Simulation summary

crystal, space group, case, functional, result
NASICON-type Hf2Na4Ge3O12, -, -, DFT (r2SCAN), nearest neighbours (Ge–O) 1.74 Å; nearest neighbours (Hf–O) 2.02 Å; nearest neighbours (Na–O) 2.42 Å
Al6Ni4PtIr, P1, -, DFT (r2SCAN), lattice constant a 2.913 Å; lattice constant b 6.527 Å; lattice constant c 8.287 Å
(001) Ti2Bi2O7 surface, P2_1, -, DFT (r2SCAN), surface ionization energy 5.97 eV
HfPdGe, P-62m, -, DFT (r2SCAN), states at the Fermi level 0.24 per eV per atom
ZnCu2SiTe2S2, C2, "antisite sulfur on the tellurium sublattice (S_Te), defect formation energy minimized over growth conditions", r²SCAN with HSE06 band edges, formation energy with Fermi level at valence band top (charge 0) 0.16 eV; formation energy with Fermi level at valence band top (charge -1) 2.26 eV
ZrSiTe, P4/nmm, -, DFT (r2SCAN), resistivity at 300 K (a) 13 μΩ cm; resistivity at 300 K (c) 160 μΩ cm
VPt9Al2, P4/mmm, -, r²SCAN + SOC, magnetic anisotropy energy 1.3 meV per magnetic atom; spin magnetisation 0.07 T
Ni2CoO5B ludwigite, -, -, r²SCAN+U, field gradient Vzz (Co) 5.68 ×10²¹ V/m²; field gradient's asymmetry (Co) 0.20; quadrupole coupling size (Co) 57.7 MHz; highest NQR line (Co) 12.3 MHz; field gradient Vzz (B) 2.65 ×10²¹ V/m²; field gradient's asymmetry (B) 0.08
C6H4N10S2Zn, C2/c, -, r²SCAN+rVV10, vibrational free energy (50 K) 156 meV/atom; vibrational free energy (100 K) 154 meV/atom; vibrational free energy (200 K) 145 meV/atom; vibrational free energy (298 K) 132 meV/atom; vibrational free energy (600 K) 67 meV/atom; vibrational free energy (1000 K) -62 meV/atom
C14H13N4O6V, P-1, -, r²SCAN+rVV10, volume 9.6 Å³ per atom
Cu7LaO12, Im-3, temp. 600 K, DFT (r2SCAN), isotopically pure lattice thermal conductivity 8.4 W/(m K); isochoric heat capacity 3.97 MJ/(m³ K); heat capacity weighted anharmonic linewidth percent of frequency 2.0; cubic forces at classical thermal displacements percent of harmonic 20
Na2CsPO4, I-42m, at the lattice parameters of CsNa2VO4, hybrid DFT (HSE06), theoretical smallest direct gap 5.348 eV
Co2Y13, P-1, -, DFT (r2SCAN), formation energy 0.03 eV per atom
Pm4HgS2, Cmcm, (131) surface, r²SCAN+rVV10, surface energy 1.10 J/m²
AuCu8Ni3Mn4, P4mm, -, DFT (r2SCAN), largest atomic moment 3.70 μB; magnetisation 0.00 T; size of the spin polarisation at Fermi level 0.00 %; lead of parallel spins over the best other order -70 meV per magnetic atom
Al3Fe4Ti2, P-3m1, -, DFT (r2SCAN), formation energy -0.30 eV per atom
Cr4SeS5, C2, -, r²SCAN+rVV10, bulk modulus 89 GPa
AlNiMn2, I-4m2, -, DFT (r2SCAN), interband ε2 (0.5 eV) 36; interband ε2 (0.75 eV) 30; interband ε2 (1 eV) 33; interband ε2 (1.25 eV) 29; interband ε2 (1.5 eV) 25; interband ε2 (2 eV) 22
hexagonal NiS, -, "phosphorus replacing sulfur (P_S), doped with 8.33% phosphorus and biaxially strained by -1.5% in the (0001) plane", DFT (LDA), density of states within about 0.4 eV of the Fermi level 0.647 states/eV per atom
AuCoS2, R-3m, -, r²SCAN shifted to the HSE06 gap, theoretical onset above band gap 1.41 eV; onset of direct absorption at 10 per μm 2.75 eV; direct absorption at 589 nm 0.00 per μm; efficiency of an ideal solar cell 0.5 μm thick by direct absorption 3.4 %
(110) Sn4Ir4Sr3 surface, I-43m, "terminated by a half layer of Sr, with Sn beneath", DFT (r2SCAN), tensile surface stress averaged over directions 1.1 N/m
Ni3MgH6, R-3m, reaction: release_H2, the RPA on a reaction (on r²SCAN's orbitals), energy to give off H2 by the RPA -0.84 eV per molecule
In5ScSr4, P4/mmm, -, DFT (r2SCAN), elastic constant (C11) 48.7 GPa; elastic constant (C12) 29.1 GPa; elastic constant (C13) 30.6 GPa; elastic constant (C33) 49.7 GPa; elastic constant (C44) 34.7 GPa; elastic constant (C66) 34.3 GPa
SrCaCrP2O8, P-1, -, r²SCAN+U, energy above hull 34 meV/atom; density 3.73 g/cm³